Calculated properties

At the r2SCAN meta-GGA level, MnAu3 in Pmmn shows a manganese 3d density of states at the Fermi energy per eV per manganese atom of 0.33 and a gold 5d density of states at the Fermi energy per eV per gold atom of 0.079.
At the PET-MAD-S 1.6 (machine-learned potential) level, substitutional Sn on the In site (site 3 of 5) in As4 Ga3 In5 P4 in P3m1, no. 156 (on 1 of 15 sublattice sites) shows an energy of substitution of 0.71 eV.
At the r²SCAN+rVV10 level, Br2 Hg1 O2 Ra2 in C2/m, no. 12 shows a first-neighbor distance r(Hg–O) of 1.99 Å, a first-neighbor distance r(Ra–O) of 2.66 Å and a first-neighbor distance r(Hg–Br) of 3.46 Å.
According to Boltzmann equation in PET-MAD, on a structure that the potential relaxed and DFT didn't, SnGeO4 in Cmmm (temperature: 300, grain: 20) has a mean lattice thermal conductivity κL at 300 K (BTE, machine learning potential) of 31.99 W m-1 K-1, a lattice thermal conductivity along the most conductive direction at 300 K from the Boltzmann transport equation with a machine-learned potential of 37.06 W m-1 K-1, a Boltzmann-transport lattice thermal conductivity κl along the poorest-conducting direction at 300 K from a machine-learned force field of 23.34 W m-1 K-1, an anisotropy factor κ_lat(max)/κ_lat(min) at T = 300 K from the BTE with MLIP force constants of 1.59, an isotropic average of κl at 300 K in the absence of isotopic disorder (MLFF-based Boltzmann transport calculation) of 33.33 W m-1 K-1 and a mode-averaged relative phonon linewidth ⟨Γ/ω⟩ (MLFF + BTE, 300 K) of 1.07 %.